First-principles data

According to PET-MAD-S 1.6 (machine-learned potential), BeHgS2 in P-4m2, #115 (-1.5% strain applied along the [001] axis) has a mean atomic volume of 19.4 Å3/atom.
At the an optimally tuned hybrid (PBE-based) level, Bi2Mg4O9 in P-3c1, #165 shows a short-range HFX fraction α_SR (tuned) of 24.4 % and a mean-square spread of the Wannier orbital chosen for optimal tuning of 0.96 Å².
At the r2SCAN meta-GGA level, Zr5Pb3P in P63/mcm, #193 shows a reflectivity at 450 nm of 44 %, a reflectivity at 550 nm of 51 %, a reflectivity at 633 nm of 52 % and a reflectivity at 650 nm of 53 %.
At the r2SCAN meta-GGA level, IrIn in C2/m, #12 shows an ω_p of 3.70 eV, a √⟨v_F²⟩ of 4.52 ×10⁵ m/s, a ρλ of 17.2 ×10⁻¹⁶ Ω m², an ω_p,min of 2.17 eV, a largest principal value of ω_p of 5.28 eV and a resistivity × MFP along the best axis of 8.93 ×10⁻¹⁶ Ω m².
According to r2SCAN meta-GGA, Be2GeSiAs4 in I-4 (at 300 K) has a cutoff frequency for 50% of the phonon heat transport in 100 nm grains of 99 cm^-1 and a cutoff frequency for 90% of the phonon heat transport in 100 nm grains of 173 cm^-1.
According to DD-RSH-CAM, an aluminum dopant on a silicon site in Si5O(PO4)6 in R-3, #148 (Wyckoff position 6c at (0, 0, 0.43)) (remark: further charges may be stable) has a (-/0) defect level above the top of the valence band of 2.64 eV and a (-/0) defect level below the bottom of the conduction band of 8.27 eV.
According to r2SCAN+D3(BJ), ZrSn2PtSe8 in P2/m, #10 (external pressure of 1 GPa) has a mean atomic volume of 24.6 Å3/atom.
At the r2SCAN+rVV10 level, Ca4Sb2O(001) [I4/mmm] covered by Si3N4(10-10) [P31c] shows a work of separation (WoS) of 1.76 J m⁻², a minimum interfacial distance of 2.27 Å and a dipole-induced potential shift at the interface of 0.29 eV.